formula	space group	case	functional	shift of ³¹P [ppm]
Be$_{2}$PH	#166	element: P	an NMR calculation (GIPAW in r²SCAN-L, calibrated on measured shifts)	-499